YLi$_{5}$F$_{8}$ (space group I$\bar{4}$m2); HSE06+BSE; lowest direct exciton binding energy 2.149 eV; optical gap (lowest bright exciton) 8.197 eV; BSE refractive index at 589 nm 1.512
PbGaTaO5 (space group C2/c); r2SCAN; electron effective mass at 10° from the normal to the ab plane 0.75 m₀; electron mass 10° off the a-axis 1.2 m₀; effective mass of electrons along the crystallographic b axis 2.8 m₀
Na$_{3}$Ba$_{2}$PaTe$_{6}$ (space group C2/m); r2SCAN+rVV10; energy above hull (E$_{hull}$) 21 meV/atom; atomisation energy per atom 3.91 eV/atom; calculated density 5.18 g/cm3; E$_{form}$ (SOC) -1.435 eV/atom
In$_{2}$Te$_{5}$(I); HSE06+SOC; ratio of electrical conductivity to relaxation time along the highest-conductivity axis at 600 K without doping 0.00011 ×10¹⁸ per Ω m s; ratio of electrical conductivity to relaxation time along the highest-conductivity axis at 900 K without doping 0.0099 ×10¹⁸ per Ω m s; electrical conductivity divided by relaxation time (undoped, second-best conducting axis, 600 K) 4.5e-05 ×10¹⁸ per Ω m s; electrical conductivity divided by relaxation time (undoped, second-best conducting axis, 900 K) 0.0041 ×10¹⁸ per Ω m s; undoped conductivity-to-relaxation-time ratio in the third most conductive principal direction at 600 K 1.5e-05 ×10¹⁸ per Ω m s; undoped conductivity-to-relaxation-time ratio in the third most conductive principal direction at 900 K 0.0016 ×10¹⁸ per Ω m s
Rb$_{2}$Ca$_{2}$NpO$_{6}$ (space group C2/m); r2SCAN+U; mean Bader effective charge Q$_{B}$ of Rb 0.85 e; mean Bader effective charge Q$_{B}$ of Ca 1.57 e; mean Bader effective charge Q$_{B}$ of Np 2.74 e; mean Bader effective charge Q$_{B}$ of O -1.26 e
NbVNiRh (space group Pmmm); r2SCAN+SOC; V orbital magnetic moment (spin quantization axis along a) -0.008 Bohr magnetons; V orbital moment for magnetization along the b axis -0.015 Bohr magnetons
BaSi$_{2}$P$_{2}$ (space group P4$_{2}$mc), P monovacancy (V$_{P}$); r2SCAN with HSE06 band edges; no-phonon line energy for electron trapping by the defect in charge state +1 0.77 eV; Franck-Condon shift d$_{FC}$ for capture of an electron by a center of charge +1 0.30 eV; mean energy of the phonons coupled to electron capture by a center of charge +1 24 meV; S (Huang–Rhys, lower bound) for e⁻ capture at q = +1 12.3; classical barrier for electron capture by multiphonon emission at a center of charge +1 0.19 eV; photoluminescence peak energy for radiative recombination of a conduction-band electron with the defect in charge state +1 0.47 eV
amorphous (Ti$_{0.5}$Si$_{0.34}$Zr$_{0.16}$)O$_{2}$; r2SCAN (remark: a learned potential made the glass); low-frequency dielectric constant 14.9